At the r²SCAN+rVV10 and r²SCAN level, BaSeF (C2/m) shows a position of the strongest Raman peak of 288 cm-1, a percentage of the total Raman spectral area in the strongest line of 28, a scattering efficiency of the strongest Raman-active phonon of 140 ×10⁻⁹ per cm per sr, a Raman efficiency summed over all modes of 500 ×10⁻⁹ per cm per sr and a mean ε_∞ of 3.94.

According to r²SCAN, Ba3ZnNb2O9 (P-3m1) has a position of the strongest Raman peak of 785 cm-1, a percentage of the total Raman spectral area in the strongest line of 53, a scattering efficiency of the strongest Raman-active phonon of 340 ×10⁻⁹ per cm per sr, a Raman efficiency summed over all modes of 640 ×10⁻⁹ per cm per sr and a mean ε_∞ of 4.72.

At the r²SCAN level, monoclinic Cu2SiS3 (Cc) shows a position of the strongest Raman peak of 351 cm-1, a percentage of the total Raman spectral area in the strongest line of 22, a scattering efficiency of the strongest Raman-active phonon of 2900 ×10⁻⁹ per cm per sr, a Raman efficiency summed over all modes of 13000 ×10⁻⁹ per cm per sr and a mean ε_∞ of 7.89.

At the r²SCAN+rVV10 and r²SCAN level, moly disulfide (MoS₂) (P6̄m2) shows a position of the strongest Raman peak of 385 cm-1, a percentage of the total Raman spectral area in the strongest line of 69, a scattering efficiency of the strongest Raman-active phonon of 1700 ×10⁻⁹ per cm per sr, a Raman efficiency summed over all modes of 2400 ×10⁻⁹ per cm per sr and a mean ε_∞ of 10.25. When MoS2 (2H, P63/mmc) is measured, the electronic permittivity is 6.25 (along c, infrared reflectivity).